Simulation summary

r2SCAN+U predicts that CoRhF6 (C2) has a Co-site Vzz of 8.36 ×10²¹ V/m², a Co quadrupolar asymmetry parameter ηQ of 0.12, a size of the Co NMR quadrupolar coupling CQ of 84.9 MHz, a highest-frequency Co NQR line of 18.2 MHz, a Rh-site Vzz of -20.9 ×10²¹ V/m² and a Rh quadrupolar asymmetry parameter ηQ of 0.37.